DFT results

Calculations on Ba₉As₄S₁₅ (space group R3m) with r²SCAN+rVV10 yield an E_form of -1.71 eV per atom.